Simulation summary

At the r²SCAN level, orthorhombic V12MnGe3 (Pmmm) shows a heat of formation of -0.31 eV/atom.